{"formula": "C3 Te1 Y6", "sg": "P21/m", "xc": "DFT-r2SCAN", "E_above_hull [meV atom⁻¹]": 56, "E_coh [eV/atom]": 5.62, "D_calc [g/cm^3]": 5.23, "spin-orbit-corrected formation energy per atom [eV/atom]": -0.636}